Mg2Se3S in Pm by HSE06 (remark: doubtful: the cell and its end members may not have kept one structure) -> enthalpy of mixing ΔH_mix from the R-3m end members MgSe2 and MgS2 14.08 meV atom⁻¹